Calculated properties

crystal & symmetry & functional & mixing energy relative to CaF2 and CaH2 in the Pnma structure [meV atom⁻¹] \\
\hline
orthorhombic CaHF & Pmc21 & SevenNet-l3i5+D3(BJ) (machine-learned potential) & 19.68 \\